First-principles data

rhombohedral Ca₂In₃MnS₈ (R3̄m, no. 166) by SevenNet-l3i5 (machine-learned potential) → unit cell volume (hexagonal axes) 1018 Å³, number of atoms in the cell 42
Ag2CuO4 (P-1) by r2SCAN+U → unit cell volume 92.47 Å³, number of formula units Z 1
Pb2HfTiO6 (Pmm2) by PET-MAD-S 1.6+D3(BJ) (machine-learned potential) → unit cell volume (10 atoms) 134.2 Å³
CoMn3MoN5 (P63mc) by r2SCAN → unit cell volume (20 atoms) 184.6 Å³
trigonal TaGaSi (P3₂12, no. 153) by PBEsol → unit cell volume (Z = 3) 137.2 Å³
orthorhombic Sr₃Fe₂O₅ (Cmmm, no. 65) by SevenNet-l3i5 (machine-learned potential) → unit cell volume (20 atoms) 297.1 Å³, volume per atom 14.86 Å³
ZnIn2SnP4 (I-4) by r2SCAN → unit cell volume (16 atoms) 384.6 Å³, volume per atom 24.04 Å³
orthorhombic Tl₂BaCu₂Se₅ (P222₁, no. 17) by HSEsol → unit cell volume 515.2 Å³, number of formula units Z 2
tetragonal Li₄OBr₂ (I4/mmm, no. 139) by r2SCAN → unit cell volume (14 atoms) 210.3 Å³
orthorhombic TiTaN₂O (Fmmm, no. 69) by PBE → unit cell volume (40 atoms) 467.3 Å³
Mg2Sc2O5 (Cmcm) by r2SCAN → unit cell volume 380.2 Å³, number of formula units Z 4
hexagonal InTeCl (P6₃mc, no. 186) by PBE+D3(BJ) → unit cell volume (Z = 2) 183.3 Å³
hexagonal Ta₃C₂ (P6₃/mmc, no. 194) by r2SCAN → unit cell volume (10 atoms) 127.3 Å³, volume per atom 12.73 Å³
Pd6In3Ti2Ga (Cmmm) by SOGGA11 → unit cell volume 411.7 Å³, number of atoms in the cell 24
rhombohedral Sn₄C₃Ge (R3m, no. 160) by LDA → unit cell volume (hexagonal axes) 423.6 Å³, number of formula units Z 3
GeO2 (I41/amd) by HSE06 → unit cell volume 123.7 Å³, number of formula units Z 4
orthorhombic CuAsTeSe (Pnma, no. 62) by HSEsol → unit cell volume 381.6 Å³, number of formula units Z 4, volume per atom 23.85 Å³
monoclinic Mn₂O(PO₄) (C2/c, no. 15) by r2SCAN+U → unit cell volume (32 atoms) 369.6 Å³, volume per atom 11.55 Å³
cubic CuInBi (F4̄3m, no. 216) by r2SCAN → unit cell volume (Z = 4) 283.9 Å³
SrCu (Pm-3m) by PBEsol+D3(BJ) → unit cell volume 46.70 Å³, number of atoms in the cell 2
rhombohedral BaSnF₆ (R3̄m, no. 166) by r2SCAN → unit cell volume (hexagonal axes) 363.1 Å³, number of atoms in the cell 24, volume per atom 15.13 Å³
alpha-Cs2MoO4 (Pnma) by r2SCAN → unit cell volume 649.3 Å³, number of atoms in the cell 28
orthorhombic Ta₆Cr₂FeCo₃ (Immm, no. 71) by r2SCAN → unit cell volume (Z = 2) 346.9 Å³
tetragonal Ta₄ReP₅ (I4/m, no. 87) by r2SCAN → unit cell volume (20 atoms) 320.2 Å³, volume per atom 16.01 Å³